Calculated properties

Compound	Symmetry	Case	Theory	ρ(300 K) for 8 nm × 8 nm wire (r2SCAN, SOC-corrected where applicable) [μΩ cm]
V2BS	P63/mmc, no. 194	spin-orbit: if heavy	DFT-r2SCAN	27.2
Ti5C4O	I4/m, no. 87	spin-orbit: if heavy	DFT-r2SCAN	20.8